Computed values

r2SCAN meta-GGA predicts that cubic KSr₃Ta₄O₁₂ (Im-3) has a minimum plasma energy over polarizations of 4.49 eV, an Ep,mid/Ep,max of the three principal plasma energies of 1, a solar absorption efficiency of a flat surface of 36 %, a light transmittance τv of a layer of thickness 10 nm under daylight illumination of 96 %, a plasmonic quality factor −ε1/ε2 at 633 nm of 4.16 and a reflectivity at 633 nm of 79 %.
DFT (PBEsol) predicts that tetragonal ScZr₂In (I4/mmm) (wavelength: 555, thickness: 200) has a minimum plasma energy over polarizations of 2.99 eV, an Ep,mid/Ep,max of the three principal plasma energies of 1, a reflectivity at 555 nm of 56 %, a plasmonic quality factor −ε1/ε2 at 555 nm of 0.17, a color coordinate L* of 80.6 and an a* value of 4.
r2SCAN meta-GGA gives orthorhombic W₃O₈ (Cmmm) a minimum plasma energy over polarizations of 1.06 eV, an Ep,mid/Ep,max of the three principal plasma energies of 0.68, a solar absorption efficiency of a flat surface of 48 %, a light transmittance τv of a layer of thickness 200 nm under daylight illumination of 3 %, a plasmonic quality factor −ε1/ε2 at 555 nm of 0.78 and a reflectivity at 555 nm of 61 %.
DFT (PBEsol) predicts that monoclinic MoO₂ (P2₁/c) (wavelength: 555, thickness: 200) has a minimum plasma energy over polarizations of 2.00 eV, an Ep,mid/Ep,max of the three principal plasma energies of 0.98, a reflectivity at 555 nm of 22 %, a plasmonic quality factor −ε1/ε2 at 555 nm of 0.00, a color coordinate L* of 56 and an a* value of 17.
r2SCAN meta-GGA gives trigonal Au₂Al₇N₇ (P3m1) a minimum plasma energy over polarizations of 0.01 eV, an Ep,mid/Ep,max of the three principal plasma energies of 1, a solar absorption efficiency of a flat surface of 69 %, a light transmittance τv of a layer of thickness 200 nm under daylight illumination of 2 %, a plasmonic quality factor −ε1/ε2 at 555 nm of 0.00 and a reflectivity at 555 nm of 25 %.
r2SCAN meta-GGA gives Bi7Ga2O11 (Aem2) (wavelength: 555, thickness: 200) a minimum plasma energy over polarizations of 0.03 eV, an Ep,mid/Ep,max of the three principal plasma energies of 1, an energy width ΔE of the transparent range above the lowest plasmon resonance of 0.13 eV, a reflectivity at 555 nm of 23 %, a plasmonic quality factor −ε1/ε2 at 555 nm of 0.00 and a color coordinate L* of 55.
r²SCAN+rVV10 predicts that Bi2O4F (C2/c) has a minimum plasma energy over polarizations of 1.81 eV, an Ep,mid/Ep,max of the three principal plasma energies of 0.66, a solar absorption efficiency of a flat surface of 72 %, a light transmittance τv of a layer of thickness 200 nm under daylight illumination of 9 %, a plasmonic quality factor −ε1/ε2 at 555 nm of 0.00 and a reflectivity at 555 nm of 17 %.
r2SCAN meta-GGA gives cubic Ba₃AgBi₄O₁₂ (Im-3m) a minimum plasma energy over polarizations of 3.94 eV, an Ep,mid/Ep,max of the three principal plasma energies of 1, a solar absorption efficiency of a flat surface of 50 %, a light transmittance τv of a layer of thickness 10 nm under daylight illumination of 93 %, a plasmonic quality factor −ε1/ε2 at 633 nm of 0.00 and a reflectivity at 633 nm of 1 %.
r2SCAN meta-GGA gives rhombohedral Ca₃Zr₄TaN₈ (R-3m) a minimum plasma energy over polarizations of 4.60 eV, an Ep,mid/Ep,max of the three principal plasma energies of 1, a solar absorption efficiency of a flat surface of 51 %, a light transmittance τv of a layer of thickness 200 nm under daylight illumination of 21 %, a plasmonic quality factor −ε1/ε2 at 555 nm of 0.00 and a reflectivity at 555 nm of 5 %.